First-principles data

Q: What does DFT (r2SCAN) give for ScZrAs [P4/nmm]?
A: The volume of the conventional unit cell is 121.3 Å³, the number of atoms in the cell is 6 and the volume per atom is 20.22 Å³.